{"compound": "Li₂ZnSiO₄", "space_group": "C2/m, no. 12", "method": "GGA-PBEsol", "unit-cell volume [Å³]": 133.6, "number of formula units Z": 2, "volume per atom [Å³]": 8.348}
{"compound": "defect chalcopyrite HgGa₂S₄", "method": "r2SCANh", "unit cell volume [Å³]": 319.2, "number of atoms in the cell": 14}